First-principles data

r2SCAN meta-GGA gives rhombohedral Ti4InCuSe8 [R3m] a calculated minimum direct energy gap of 0.44 eV. r2SCAN meta-GGA predicts that monoclinic CdLaCsO3 [P2_1/m] has a cadmium 4d occupation number per atom of 9.9, a Cd 4d-band center vs. VBM (occupied states) of -6.82 eV, an oxygen 2p occupation number per atom of 5.0 and an O 2p-band center vs. VBM (occupied states) of -1.03 eV. DFT (PBEsol) gives rhombohedral AlGa3Zn2O8 [R-3m] (+3% biaxial strain in the (0001) plane) a calculated smallest direct gap of 2.425 eV. r2SCAN meta-GGA gives orthorhombic Pd6Sr3As4P2 [Immm] a palladium 4d occupation number per atom of 9.3, a palladium 4d band centre (filled states only, Fermi level at zero) of -3.28 eV, an arsenic 4s occupation number per atom of 1.7, an arsenic 4s band centre (filled states only, Fermi level at zero) of -11.38 eV, an arsenic 4p occupation number per atom of 3.9 and an arsenic 4p band centre (filled states only, Fermi level at zero) of -3.59 eV. r2SCAN meta-GGA predicts that orthorhombic Au8Mg2Ge [Immm] has an average interband ε₂ between 800 and 2500 nm of 44. r2SCAN meta-GGA predicts that orthorhombic Al10Os2Lu [Cmcm] has an elastic stiffness C44 of 80.1 GPa, an elastic stiffness C55 of 71.5 GPa and an elastic stiffness C66 of 57.6 GPa. r²SCAN+rVV10 predicts that CaYAgTeSe2 [Cmcm] has a rate of change of the band gap with pressure of 3.4 meV/GPa, a calculated bandgap volume deformation potential αV of -0.15 eV, a calculated rate of change of the minimum vertical gap with the natural logarithm of volume of -0.18 eV and a bulk modulus of elasticity of 43.3 GPa. HSE06 hybrid DFT gives monoclinic Al4SiO8 [C2/m] (-1.2% biaxial strain in the (001) plane) an a of 11.64 Å, a b lattice parameter of 2.816 Å, a unit-cell parameter c of 9.043 Å, a crystal density of 3.616 g/cm^3, a mean nearest-neighbour (NN) spacing of 1.756 Å and a minimum distance from Si to its nearest neighbors of 1.726 Å. Experimentally, unstrained Al4.8Si1.2O9.6 (alloy, mullite, Pbam) has a density of 3.12 g/cm³ (single crystal, X-ray density). r²SCAN+D3(BJ)-ATM gives orthorhombic PdNbGeSi [Pmn2_1] an enthalpy of formation of -0.28 eV per atom. r²SCAN+rVV10 with HSE06 band edges gives a Cs2SnCl6(110)/Bi2Sn2O7(110) heterostructure a valence band offset ΔEv (positive if lower in the substrate) of -1.25 eV and a conduction band offset ΔEc (positive if lower in the substrate) of -0.843 eV. MACE-MPA-0 (machine-learned potential) gives ScNi2 [Fd-3m] a B0 of 134 GPa. PET-OMat-S (machine-learned potential) gives rhombohedral Zn4Mg3Se7 [R3] a lowest optical phonon frequency at Γ (imaginary shown as negative) of 67.85 1/cm. r²SCAN+SOC gives WTiSi4 [P4/nmm] a near-Fermi-level density of states (DOS, window half-width ≈ 0.4 eV) of 0.344 states/eV per atom. r2SCAN meta-GGA gives cubic AuRhSr2Ba6 [Fm-3m] (remark: metallic, and in good metals electrons carry most of the heat) a K/μ of 1.80, a P-wave velocity VP of 2.61 km/s, a sound velocity vT (shear mode) of 1.48 km/s, an average sound velocity of 1.64 km/s, a θ_Debye of 131 K and a minimal lattice thermal conductivity (k_min) of 0.22 W/(m·K). r²SCAN with HSE06 band edges gives In on Si's site in Os2Si3 [Pbcn] (site 8d at 0.13 0.4 0.4, in the growth that favours it most) a formation energy at the VBM for charge state 0 of 1.90 eV and a formation energy at the VBM for charge state -1 of 1.91 eV. r2SCAN meta-GGA predicts that orthorhombic Au4SrSi2 [Cmmm] has an elastic stiffness C11 of 156 GPa, an elastic stiffness C12 of 91.2 GPa, an elastic stiffness C13 of 39.1 GPa, an elastic stiffness C22 of 142 GPa, an elastic stiffness C23 of 88.1 GPa and an elastic stiffness C33 of 145 GPa.